Simulation summary

| Crystal | Symmetry | Functional | Remark | Result |
|---|---|---|---|---|
| Zn2Ge2AsP3 | C2 | r2SCAN + SOC | - | intrinsic electrical conductivity in the most conductive direction divided by the relaxation time at 900 K 0.0039 ×10¹⁸ per Ω m s; second-highest principal conductivity over scattering time at 900 K without doping 0.0035 ×10¹⁸ per Ω m s; smallest principal value of intrinsic σ/τ at 900 K 0.0035 ×10¹⁸ per Ω m s |
| half-Heusler TaFeSb | F-43m | r2SCAN + SOC | The undoped crystal's own electrons and holes change the coefficient by 10 μV/K or more up to 10¹⁸ per cm³ at 900 K, and the second set's often at heavier doping and lower temperature too. Those values hang on the gap, and on giving electrons and holes the same relaxation time. HSE06 gives these bands a gap of 1.57 eV | relaxation-time-normalized electrical conductivity of the undoped crystal at 600 K 0.00058 ×10¹⁸ per Ω m s; relaxation-time-normalized electrical conductivity of the undoped crystal at 900 K 0.030 ×10¹⁸ per Ω m s |
| CsSb2S4 | P-1 | r2SCAN + SOC | - | relaxation-time-normalized electrical conductivity of the undoped crystal at 900 K 0.00093 ×10¹⁸ per Ω m s |
| Ag3In(AsO4)2 | C2/m | r2SCAN + SOC | The undoped crystal's own electrons and holes change the coefficient by 10 μV/K or more up to 10¹⁸ per cm³ at 600 K and up to 10¹⁹ at 900 K, and the second set's often at heavier doping and lower temperature too. Those values, of which some even have their sign reversed, hang on the gap, and on giving electrons and holes the same relaxation time. r2SCAN usually makes a gap too narrow. HSE06 gives these bands a gap of 2.00 eV | relaxation-time-normalized electrical conductivity of the undoped crystal at 600 K 0.0046 ×10¹⁸ per Ω m s; relaxation-time-normalized electrical conductivity of the undoped crystal at 900 K 0.11 ×10¹⁸ per Ω m s |
| CuSnIrS4 | Imma | HSE06 + SOC | - | relaxation-time-normalized electrical conductivity of the undoped crystal at 900 K 0.00058 ×10¹⁸ per Ω m s |
| Hg3Se2S | Cc | r2SCAN + SOC | The undoped crystal's own electrons and holes change the coefficient by 10 μV/K or more up to 10¹⁹ per cm³ at 300 K, up to 10²⁰ at 600 K and up to 10²⁰ at 900 K, and the second set's often at heavier doping and lower temperature too. Those values, of which some even have their sign reversed, hang on the gap, and on giving electrons and holes the same relaxation time. r2SCAN can close a real gap. HSE06 gives these bands no gap | relaxation-time-normalized electrical conductivity of the undoped crystal at 300 K 0.88 ×10¹⁸ per Ω m s; relaxation-time-normalized electrical conductivity of the undoped crystal at 600 K 2.3 ×10¹⁸ per Ω m s; relaxation-time-normalized electrical conductivity of the undoped crystal at 900 K 4.1 ×10¹⁸ per Ω m s |
| SrCuNb2O6F | I-4m2 | r2SCAN + SOC | The undoped crystal's own electrons and holes change the coefficient by 10 μV/K or more up to 10²⁰ per cm³ at 300 K, up to 10²¹ at 600 K and up to 10²¹ at 900 K, and the second set's often at heavier doping and lower temperature too. Those values, of which some even have their sign reversed, hang on the gap, and on giving electrons and holes the same relaxation time. r2SCAN usually makes a gap too narrow. HSE06 gives these bands a gap of 1.28 eV; The holes are so heavy that they may hop rather than move in bands, which the calculation assumes | undoped electrical conductivity over relaxation time along the a axis at 300 K 0.54 ×10¹⁸ per Ω m s; undoped electrical conductivity over relaxation time along the a axis at 600 K 5.8 ×10¹⁸ per Ω m s; undoped electrical conductivity over relaxation time along the a axis at 900 K 14 ×10¹⁸ per Ω m s; c-axis electrical conductivity per relaxation time σ/τ of the undoped material at 300 K 0.0056 ×10¹⁸ per Ω m s; c-axis electrical conductivity per relaxation time σ/τ of the undoped material at 600 K 0.024 ×10¹⁸ per Ω m s; c-axis electrical conductivity per relaxation time σ/τ of the undoped material at 900 K 0.033 ×10¹⁸ per Ω m s |
| AgGa5Te8 | C2 | r2SCAN + SOC | The undoped crystal's own electrons and holes change the coefficient by 10 μV/K or more up to 10¹⁸ per cm³ at 300 K, up to 10¹⁹ at 600 K and up to 10²⁰ at 900 K, and the second set's often at heavier doping and lower temperature too. Those values, of which some even have their sign reversed, hang on the gap, and on giving electrons and holes the same relaxation time. r2SCAN usually makes a gap too narrow. HSE06 gives these bands a gap of 0.56 eV | intrinsic electrical conductivity in the most conductive direction divided by the relaxation time at 300 K 0.020 ×10¹⁸ per Ω m s; intrinsic electrical conductivity in the most conductive direction divided by the relaxation time at 600 K 0.43 ×10¹⁸ per Ω m s; intrinsic electrical conductivity in the most conductive direction divided by the relaxation time at 900 K 1.6 ×10¹⁸ per Ω m s; second-highest principal conductivity over scattering time at 300 K without doping 0.015 ×10¹⁸ per Ω m s; second-highest principal conductivity over scattering time at 600 K without doping 0.32 ×10¹⁸ per Ω m s; second-highest principal conductivity over scattering time at 900 K without doping 1.3 ×10¹⁸ per Ω m s |
| BiSbTe | Pnma | r2SCAN + SOC | The undoped crystal's own electrons and holes change the coefficient by 10 μV/K or more up to 10²⁰ per cm³ at 300 K, up to 10²⁰ at 600 K and up to 10²¹ at 900 K, and the second set's often at heavier doping and lower temperature too. Those values, of which some even have their sign reversed, hang on the overlap, and on giving electrons and holes the same relaxation time. r2SCAN can close a real gap. HSE06 gives these bands no gap | undoped electrical conductivity over relaxation time along the a axis at 300 K 14 ×10¹⁸ per Ω m s; undoped electrical conductivity over relaxation time along the a axis at 600 K 20 ×10¹⁸ per Ω m s; undoped electrical conductivity over relaxation time along the a axis at 900 K 26 ×10¹⁸ per Ω m s; σb/τ (undoped, 300 K) 21 ×10¹⁸ per Ω m s; σb/τ (undoped, 600 K) 30 ×10¹⁸ per Ω m s; σb/τ (undoped, 900 K) 42 ×10¹⁸ per Ω m s |
| ScSb3Te6 | R-3m | HSE06 + SOC | - | undoped electrical conductivity over relaxation time along the a axis at 600 K 0.0029 ×10¹⁸ per Ω m s; undoped electrical conductivity over relaxation time along the a axis at 900 K 0.087 ×10¹⁸ per Ω m s; c-axis electrical conductivity per relaxation time σ/τ of the undoped material at 600 K 0.00067 ×10¹⁸ per Ω m s; c-axis electrical conductivity per relaxation time σ/τ of the undoped material at 900 K 0.019 ×10¹⁸ per Ω m s |
| SrY2GeN4 | Cmcm | r2SCAN + SOC | - | undoped electrical conductivity over relaxation time along the a axis at 900 K 0.0027 ×10¹⁸ per Ω m s; σb/τ (undoped, 900 K) 0.00078 ×10¹⁸ per Ω m s; c-axis electrical conductivity per relaxation time σ/τ of the undoped material at 900 K 0.00044 ×10¹⁸ per Ω m s |
| Ba4Au2AsP | P2/m | HSE06 + SOC | - | relaxation-time-normalized electrical conductivity of the undoped crystal at 600 K 0.0017 ×10¹⁸ per Ω m s; relaxation-time-normalized electrical conductivity of the undoped crystal at 900 K 0.066 ×10¹⁸ per Ω m s |